DFT results

Task: estimate the r²SCAN+rVV10 shifted to the HSE06 gap result for LiAgPuBr6 (P-31c).
Answer: no(589 nm) 2.34 and refractive index along the c axis at 589 nm 2.51